Computed values

Task: estimate the HSE06 result for LaPtSn (F-43m).
Answer: energy of formation -1.05 eV per atom

Task: estimate the PBEsol result for tetragonal Ti4ZnBi2 (I4/mcm).
Answer: energy of formation -0.22 eV per atom

Task: estimate the HSE06 result for hexagonal TiZnAl (P63/mmc).
Answer: energy of formation -0.32 eV per atom

Task: estimate the r²SCAN+rVV10 result for tetragonal Ag4PbCd2SnS8 (P-4).
Answer: energy of formation -0.37 eV per atom